Crystal; Space group; Case; Theory; Remark; Transition level ε(0/-) measured from the VBM [eV]; Transition level ε(0/-) measured down from the CBM [eV]
Ca2VO4Cl; Pbcm; silicon-for-vanadium substitution (Si(V)); HSE06; further charges may be stable; 0.71; 4.22